First-principles data

At the r2SCAN+SOC level, GePb$_{3}$Te$_{8}$ (P422, #89) (remark: doubtful: it includes the strain energy of another functional's geometry) shows a ΔH$_{mix}$ relative to PbTe$_{2}$ (I4/mcm) and GeTe$_{2}$ (I4/mcm) of 7.469 meV atom⁻¹.